Simulation summary

| crystal | space group | method | computed energy band gap [eV] |
|---|---|---|---|
| Cu6TiWS8 | F-43m | HSE06 with spin-orbit coupling | 2.1 |
| Bi2Si2O7 | C2/m | GW (G0W0 from r²SCAN) | 4.2 |